We ran DFT (r2SCAN) on a (1 0 0)-oriented double perovskite La2CoIrO6 surface and found that its vacuum work function is 3.44 eV.